Crystal; Space group; System; Method; Remark; Result
CsTeSe3; P21/c; F on Se's site, site 4e at 0.12 0.6 0.47; r²SCAN+rVV10 with HSE06 band edges; further charges may be stable; "transition level above valence band (0/-1) 0.56 eV; transition level below conduction band (0/-1) 0.75 eV"
orthorhombic Zn2SnSiN4; Pmn2_1; vacancy on the silicon sublattice; r²SCAN with HSE06 band edges; -; emission width at 300 K (hole capture at charge +1) 0.49 eV
ScO2; C2/m; C on O's site, site 4i at 0.4 0 0.55, in equilibrium with the phases into which the crystal would decompose; r²SCAN with HSE06 band edges; -; formation energy with Fermi level in mid gap 7.15 eV
monoclinic NaAlSi6O(CN2)4N6; P2_1; -; PBE0, of the electrons alone, at long wavelengths; -; "birefringence 0.261; refractive index 1.727"